First-principles data

Task: estimate the RPA@PBEsol result for MoB4 (#71) (remark: doubtful: it includes the strain energy of another functional's geometry).
Answer: formation enthalpy -0.16 eV atom⁻¹

Q: What does r2SCAN meta-GGA give for ZrMnCo2Ir2Al2 (#115)?
A: The magnetisation μ0M is 0.53 T and the spin polarization P at the Fermi energy is 81 %.